Simulation summary

According to r²SCAN, Ba4Cu3O6Se (space group Im-3m) has an average Bader charge of Ba of 1.49 e, an average Bader charge of Cu of 0.96 e, an average Bader charge of O of -1.24 e and an average Bader charge of Se of -1.39 e.
At the r2SCAN+rVV10 level, the (101) surface of alpha-SnSe (space group Pnma) (ending in half a plane of Sn over Sn) shows a computed surface bandgap Eg of 0.87 eV.
At the r²SCAN level, pyrochlore Lu2Sn2O7 shows a principal component of the electric field gradient at the lutetium site of -20.3 ×10²¹ V/m², an EFG asymmetry (Lu) of 0.00, an abs(CQ) for Lu of 1712 MHz, a highest ν_NQR(Lu) of 367 MHz, a principal component of the electric field gradient at the tin site of 10.8 ×10²¹ V/m² and an EFG asymmetry (Sn) of 0.00.
According to r2SCAN shifted to the HSE06 gap + SOC, RbTl4I5 (space group Immm) has a computed absorption onset relative to the band gap of 0.00 eV, a lowest photon energy with direct absorption coefficient α_dir ≥ 10 μm⁻¹ of 3.16 eV, an α at 589 nm (direct transitions only) of 0.00 per μm and an ideal PCE at 0.5 μm absorber thickness (direct transitions only) of 10.8 %.